Simulation summary

formula  symmetry  case  theory  remark  energy relative to the NiAs type structure [meV/atom]
CdSe (cadmium(II) selenide)  P6₃/mmc  initial structure: C2/m  LDA  doubtful: it includes the strain energy of another functional's geometry  -15.97